Calculated properties

Calculations on Ba2PdH4 [Pnma] with DFT (r2SCAN) yield a distance to the next valence band of 0.00 eV.

With DFT (LDA), we obtain for AlCuAgPt [No. 47] a lowest optical phonon at the zone centre (negative if imaginary) of 94.73 cm⁻¹.

Calculations on ZrCuAgTe3 [No. 12] with r2SCAN + spin-orbit coupling (remark: The undoped crystal's own electrons and holes change the coefficient by 10 μV/K or more up to 10¹⁸ per cm³ at 300 K, up to 10¹⁹ at 600 K and up to 10²⁰ at 900 K, and the second set's often at heavier doping and lower temperature too. Those values hang on the gap, and on giving electrons and holes the same relaxation time. r2SCAN usually makes a gap too narrow. HSE06 gives these bands a gap of 0.54 eV) yield a undoped Seebeck coefficient (third, 300 K) of 353 μV/K, a undoped Seebeck coefficient (third, 600 K) of 245 μV/K and a undoped Seebeck coefficient (third, 900 K) of 196 μV/K.

Calculations on Ti2P3O12 [No. 167] with DFT (r2SCAN) yield a formation energy of -2.62 eV per atom.

Calculations on TiSiC2 [No. 160] with DFT-PBEsol yield a bulk modulus of 189 GPa.

With HISS, we obtain for Zn4MgSe2Te3 [No. 160] a theoretical band gap of 1.97 eV.

With DFT (r2SCAN), we obtain for BaYNi2P2 [P-3m1] a bulk modulus of 99 GPa.

Calculations on MnCdP [No. 129] with DFT-PBEsol yield a density of states within about 0.2 eV of the Fermi level of 0.607 states/eV per atom, a spin polarisation near the Fermi level of -20.73 %, a shear modulus (Hill average) of 58.72 GPa, a Young's modulus (Hill average) of 153.2 GPa, an elastic constant C11 of 222.4 GPa and an elastic constant C12 of 97.22 GPa.

Calculations on Zn4Au3CuCa2 [No. 115] with DFT (r2SCAN) yield a states at the Fermi level of 0.39 per eV per atom.

Calculations on WMnBiO6 [No. 9] (at 600 K) with r2SCAN+U yield a lattice thermal conductivity (a) of 1.6 W/(m K), a lattice thermal conductivity (b) of 1.4 W/(m K) and a lattice thermal conductivity (c) of 1.1 W/(m K).

With r2SCAN+rVV10 shifted to the HSE06 gap, we obtain for Ag2RbBr3 [No. 63] a refractive index at long wavelengths of 1.88, an electronic permittivity of 3.54, a refractive index at 589 nm of 1.94, a birefringence at long wavelengths of 0.045, a birefringence at 589 nm of 0.050 and a Abbe number of 19.

Calculations on Ti2Pb2K2O7 [No. 147] with DFT (r2SCAN) yield a formation energy of -2.40 eV per atom.

With r2SCAN+rVV10, we obtain for C11H8AgN5O3 [P-1] an electron density of states mass of 8.0 m_e, an effective density of conduction states at 300 K of 5.7e+20 per cm³, a distance to the next conduction band of 0.14 eV, a hole mass of 37 m_e, a hole density of states mass of 12 m_e and an effective density of valence states at 300 K of 1e+21 per cm³.

With DFT (r2SCAN), we obtain for GaHf2C [No. 194] a volume of 16.2 Å³ per atom.

With r2SCAN+U shifted to the HSE06 gap, we obtain for CrNiRbF6 [No. 149] a refractive index at 589 nm (across c) of 1.46 and a refractive index at 589 nm (along c) of 1.44.

With DFT (r2SCAN), we obtain for a Mg6Ge2Si(100) slab [No. 71] (remark: on (100), next to Mg and Si) a barrier to splitting gaseous H2 in r2SCAN of 0.59 eV, a transition-state energy for splitting H2 in r2SCAN of 0.59 eV and an energy of H2's fragments side by side in r2SCAN of -0.45 eV.

With r2SCAN+rVV10 with HSE06 band edges, we obtain for IrP3(110) with a Cr(110) overlayer (remark: this method failed a lab check: a barrier's change between two metals on one substrate) an electron barrier of 0.88 eV and a hole barrier of -0.19 eV.

Calculations on CaEu2MoO6 [P21/c] with DFT (r2SCAN) yield a quadrupole coupling size (Mo) of 1.93 MHz and a highest NQR line (Mo) of 0.559 MHz.

With DFT (r2SCAN), we obtain for Li3H3I2ClBr3 [No. 8] (+1% biaxial strain in the (001) plane, other dimensions held) a lowest optical phonon at the zone centre (negative if imaginary) of 29.69 cm⁻¹, a mean electronic relative permittivity of 2.772 and a long-wavelength refractive index (mean over directions) of 1.665.

Calculations on YAu2In2 [I4/mmm] with MS2 yield a density of states within about 0.2 eV of the Fermi level of 0.473 states/eV per atom.

With DFT (r2SCAN), we obtain for In4LaTlI4Br4 [No. 82] a density of 5.08 g/cm³, an energy above competing phases of 65 meV/atom and a cohesive energy of 2.91 eV/atom.

With DFT (r2SCAN), we obtain for RhMg2Y [No. 63] a theoretical band gap of 0.00 eV.

With DFT (r2SCAN), we obtain for NiPd12Zn3 [P4/mmm] a formation energy of -0.23 eV per atom.

With r2SCAN+rVV10, we obtain for BiLi3Te [No. 129] a density of 5.07 g/cm³, an energy above competing phases of 42 meV/atom, a cohesive energy of 2.81 eV/atom and a states at Fermi level of 0.13 per eV per atom.

With hybrid DFT (HSE06), we obtain for MoNaK2F6 [No. 225] an electronic permittivity of 2.06, a refractive index of 1.44, a birefringence of 0.000, a reflectance below the gap of 0.032 and an electronic polarisability of 9.57 Å³ per formula unit.

With r2SCAN+U shifted to the HSE06 gap, we obtain for CoNiLa2O6 [No. 148] a refractive index at 589 nm (across c) of 3.27 and a refractive index at 589 nm (along c) of 3.10.

With DFT (r2SCAN), we obtain for Zr4CN [I41md] a volume of 16.6 Å³ per atom.

With DD-RSH-CAM, we obtain for Cr at the Sc position (CrSc) in ScEr3K4O8 [No. 166] (remark: 4f levels left out) a transition level above valence band (-1/-2) of 7.15 eV and a transition level below conduction band (-1/-2) of 0.16 eV.

Calculations on amorphous Sb8Te82Se10 with r2SCAN+rVV10 (remark: a learned potential made the glass; its conductivities tend to be high) yield a Cahill-Pohl minimum thermal conductivity at 300 K of 0.23 W/(m K), a Cahill-Pohl minimum thermal conductivity at high temperature of 0.23 W/(m K), a longitudinal speed of sound of 2.16 km/s and a transverse speed of sound of 1.15 km/s.

With PET-OMat-S (machine-learned potential), we obtain for HgMgSe2 [No. 122] a mean lattice thermal conductivity at 300 K of 0.969 W/(m K), a lattice thermal conductivity across the c axis at 300 K of 0.975 W/(m K), a lattice thermal conductivity along the c axis at 300 K of 0.957 W/(m K) and a mean lattice thermal conductivity at 300 K with a single isotope of each element of 0.978 W/(m K).

With DFT (r2SCAN), we obtain for CoFe3 [No. 65] a field gradient Vzz (Co) of -3.21 ×10²¹ V/m², a field gradient's asymmetry (Co) of 0.11, a quadrupole coupling size (Co) of 32.6 MHz and a highest NQR line (Co) of 6.98 MHz.

Calculations on Ti2NiSi2 [P4/mbm] with DFT (LDA) yield a density of states within about 0.2 eV of the Fermi level of 0.589 states/eV per atom.